First-principles data

r²SCAN+rVV10 predicts that CuInTe$_{2}$ (110) covered by GaSb (110) has an interface separation work (W$_{sep}$) of 1.10 J/m^2, a distance between the closest film and substrate atoms of 2.53 Å and an interfacial dipole of -0.03 eV.
r²SCAN+rVV10 gives TlI (010) covered by ZnSb$_{2}$O$_{6}$ (101) an interface separation energy of 0.51 J/m^2, a shortest nearest-neighbor distance across the interface of 2.69 Å and an interfacial dipole of 0.80 eV.
r²SCAN+rVV10 predicts that SrCl$_{2}$ (110) covered by LaOF (100) has an interface separation energy of 0.66 J/m^2, a shortest nearest-neighbor distance across the interface of 2.40 Å and an interfacial dipole of -0.73 eV.
r²SCAN+rVV10 gives SrTe (100) covered by ZrGeO$_{4}$ (001) an interface separation energy of 0.633 J/m^2, a shortest nearest-neighbor distance across the interface of 2.69 Å and an interfacial dipole of 0.536 eV.
r²SCAN+rVV10 predicts that AlInAs$_{2}$ (100) [zincblende (110)] covered by CuInS$_{2}$ (101) has an interface separation energy of 1.07 J/m^2, a shortest nearest-neighbor distance across the interface of 2.30 Å and an interfacial dipole of 0.116 eV.
r²SCAN+rVV10 gives Fm-3m SrF2(110) on R-3m Ba3V2O8(01-12) an interface separation energy of 0.912 J/m^2, a shortest nearest-neighbor distance across the interface of 2.38 Å and an interfacial dipole of -0.514 eV.
r²SCAN+rVV10 gives SnS$_{2}$ (0001) covered by hexagonal GaN (0001)A an interface separation energy of 1.22 J/m^2, a shortest nearest-neighbor distance across the interface of 1.66 Å and an interfacial dipole of -0.439 eV.
r²SCAN+rVV10 gives CaZn$_{2}$As$_{2}$ (0001) covered by RuB$_{2}$ (110), lattice match 4 (remark: this method failed a lab check: work of separation) an interface separation energy of 1.32 J/m^2.
r²SCAN+rVV10 gives ErMg (110) covered by MnPd (110) an interface separation energy of 2.86 J/m^2, a shortest nearest-neighbor distance across the interface of 2.55 Å and a Φ(MnPd) − Φ(ErMg) of 0.34 eV.
r²SCAN+rVV10 gives Cs$_{2}$S$_{3}$ (110) covered by Nb (110) (remark: this method failed a lab check: work of separation) an interface separation energy of 1.19 J/m^2.
r²SCAN+rVV10 predicts that C2/c Y2SiO5(10-1) on P42/mnm SnO2(110) has an interface separation energy of 1.41 J/m^2, a shortest nearest-neighbor distance across the interface of 2.02 Å and an interfacial dipole of -0.91 eV.
r²SCAN+rVV10 predicts that P63/mmc Re(10-11) on Pna21 CdP2(100) (remark: this method failed a lab check: work of separation) has an interface separation energy of 3.35 J/m^2.
r²SCAN+rVV10 gives Cr(110) on Ta2O5(110) (B-type pentoxide structure) (remark: this method failed a lab check: a work of adhesion's change between two substrates) a work of interfacial separation per unit area of 1.79 J/m^2, a W$_{ad}$ (capped at 2γ_metal) of 1.79 J/m^2 and an angle of contact of 115 °.
r²SCAN+rVV10 gives Bi$_{2}$Te$_{3}$ (0001) covered by ZrMo$_{2}$O$_{8}$ (20-1) an interface separation energy of 0.327 J/m^2, a shortest nearest-neighbor distance across the interface of 2.97 Å and an interfacial dipole of 0.778 eV.
r²SCAN+rVV10 predicts that Cu(111) on Sc2Si2O7(110) (thortveitite structure) (remark: this method failed a lab check: a work of adhesion's change between two substrates) has a work of interfacial separation per unit area of 0.74 J/m^2, a W$_{ad}$ (capped at 2γ_metal) of 0.74 J/m^2 and an angle of contact of 127 °.
r²SCAN+rVV10 predicts that cubic HfO$_{2}$ (111) covered by LaMg (111) (remark: this method failed a lab check: work of separation) has an interface separation energy of 1.28 J/m^2.